CaYbI$_4$ (space group #10) was studied in r2SCAN+rVV10, where its energy above the convex hull equals 2 meV atom⁻¹, its atomization energy per atom equals 3.51 eV atom⁻¹, its ρ equals 5.00 g/cm³ and its SOC-corrected formation energy equals -1.756 eV atom⁻¹.
kesterite Ag$_2$ZnSiSe$_4$ was studied in r2SCAN meta-GGA, where its centre of gravity of the occupied Se 4p states with respect to the top of the valence band equals -2.83 eV.
Within r2SCAN meta-GGA, FeCo$_2$Zn (space group #123) is found to have a 3d orbital population per Fe atom (occupied states) of 6.7, an occupied Fe 3d band center relative to the Fermi level of -3.25 eV, a 3d orbital population per Co atom (occupied states) of 7.9, an occupied Co 3d band center relative to the Fermi level of -2.56 eV, a 3d orbital population per Zn atom (occupied states) of 9.9 and an occupied Zn 3d band center relative to the Fermi level of -7.58 eV.
Within MACE-MPA-0 (machine-learned potential), Ir$_2$ZnAl (space group #123) is found to have a VRH shear modulus G of 111.9 GPa, a Hill-averaged Young's modulus of 289.2 GPa, a c$_{11}$ of 395.9 GPa, a c$_{12}$ of 136.1 GPa, a c$_{13}$ of 170.3 GPa and a c$_{33}$ of 348.1 GPa.
Within HSE06 hybrid DFT, Mg$_4$MnSe$_5$ (space group #82) is found to have an optical permittivity ε$_{opt}$ of 4.44, a RI of 2.11, a birefringence of 0.000, a R (below E$_g$) of 0.127 and an electronic contribution to the polarizability of 32.9 Å³ per formula unit.
WO(PO$_4$) (space group #15) was studied in r2SCAN+U, where its hole mass 10° off the bc-plane normal equals 2.7 m_e, its hole effective mass along b equals 7.3 m_e and its hole effective mass at 10 degrees from the crystallographic c direction equals 13 m_e.
Within HSE06 hybrid DFT, Cu2GeF8 (space group C2/m) is found to have a highest Cu on-site moment magnitude within atom-centered spheres of 0.81 μ_B and a highest F on-site moment magnitude within atom-centered spheres of 0.12 μ_B.
Within HSE06 hybrid DFT, the Be-C pair (Be$_{\mathrm{Ga}}$–C$_{\mathrm{As}}$) in CuAu-I ordered In$_{0.5}$Ga$_{0.5}$As (ordered alloy structure) is found to have a complex binding energy (p-type limit, E$_F$ = E$_v$, positive means attraction) of -0.49 eV, a complex binding energy (E$_F$ = E$_v$ + E$_g$/2, positive means attraction) of -0.49 eV, a complex binding energy (n-type limit, E$_F$ = E$_c$, positive means attraction) of -0.49 eV and a complex binding energy (neutral pair from neutral constituents, positive means attraction) of -0.49 eV.